Compound  Symmetry  Method  Result
MgTi<sub>2</sub>VO<sub>6</sub>  R3, no. 146  r²SCAN+U  quadrupole coupling size (V) 1.46 MHz; highest NQR line (V) 0.312 MHz
SrAuScS<sub>3</sub>  P2<sub>1</sub>/m, no. 11  DFT-r2SCAN  quadrupole coupling size (Sc) 6.68 MHz; highest NQR line (Sc) 1.31 MHz
C12H24Ba2Cl2N4NiO18  P-1  r²SCAN+U+rVV10  quadrupole coupling size (Ni) 15.4 MHz; highest NQR line (Ni) 8.82 MHz; field gradient Vzz (Cl) -4.02 ×10²¹ V/m²; field gradient's asymmetry (Cl) 0.48; quadrupole coupling size (Cl) 7.94 MHz; highest NQR line (Cl) 4.12 MHz
K<sub>2</sub>In<sub>2</sub>RuO<sub>6</sub>  C2/m, no. 12  DFT-r2SCAN  quadrupole coupling size (In) 155 MHz; highest NQR line (In) 25.8 MHz; field gradient Vzz (Ru) 15.4 ×10²¹ V/m²; field gradient's asymmetry (Ru) 0.19; quadrupole coupling size (Ru) 172 MHz; highest NQR line (Ru) 51.2 MHz
CoRuAs<sub>6</sub>  C2/m, no. 12  DFT-r2SCAN  quadrupole coupling size (Ru) 79.3 MHz; highest NQR line (Ru) 23.5 MHz
RaPtTeO<sub>6</sub>  P312, no. 149  DFT-r2SCAN  quadrupole coupling size (O) 7.90 MHz; highest NQR line (O) 2.19 MHz
Ti2Pt2Cu  P4/mbm  DFT-r2SCAN  quadrupole coupling size (Cu) 27.7 MHz; highest NQR line (Cu) 13.8 MHz
NbNiP<sub>2</sub>  P6<sub>3</sub>/mmc, no. 194  DFT-r2SCAN  quadrupole coupling size (Ni) 5.06 MHz; highest NQR line (Ni) 2.53 MHz; field gradient Vzz (P) 1.39 ×10²¹ V/m²; field gradient's asymmetry (P) 0.00
CaCu<sub>2</sub>Al<sub>9</sub>  I4<sub>1</sub>/amd, no. 141  DFT-r2SCAN  quadrupole coupling size (Cu) 2.46 MHz; highest NQR line (Cu) 1.40 MHz
chromium nitride  P-6m2, no. 187  DFT-r2SCAN  quadrupole coupling size (N) 0.084 MHz; highest NQR line (N) 0.082 MHz
SrPtZnSi<sub>2</sub>  I-4m2, no. 119  DFT-r2SCAN  quadrupole coupling size (Zn) 5.16 MHz; highest NQR line (Zn) 1.55 MHz; field gradient Vzz (Si) 1.07 ×10²¹ V/m²
SrCo6S8  R-3  DFT-r2SCAN  quadrupole coupling size (Co) 30.8 MHz; highest NQR line (Co) 6.58 MHz